According to r²SCAN+U, AgCu2F5 in P21/m has a nearest neighbours (Cu–F) of 1.87 Å and a nearest neighbours (Ag–F) of 2.47 Å.
At the r2SCAN meta-GGA level, Ba6Mg11F34 in P-1 shows a vibrational free energy (50 K) of 51 meV/atom, a vibrational free energy (100 K) of 49 meV/atom, a vibrational free energy (200 K) of 38 meV/atom, a vibrational free energy (298 K) of 17 meV/atom, a vibrational free energy (600 K) of -84 meV/atom and a vibrational free energy (1000 K) of -276 meV/atom.
According to r2SCAN meta-GGA, TiV5C6 in C2/m has a volume of 9.1 Å³/atom.
At the r²SCAN+rVV10 level, C12H8CuN6O7 in C2/c shows a volume of 10.3 Å³/atom.
At the HSE06 hybrid DFT level, K2SrAs6 in Pa-3 shows a calculated least direct gap of 0.34 eV and a density of 3.75 g/cm³.
According to r²SCAN+rVV10, a self-trapped electron in Tl4SiS4 in Cc (remark: no self-trapped carrier was found) has a trapping energy of 0.00 eV.
At the r2SCAN meta-GGA level, Ti3Sn in Cmcm shows a shear modulus of 50 GPa.
According to r²SCAN+SOC, La4Y4Bi3Sb in I4mm has a formation energy of -0.89 eV/atom.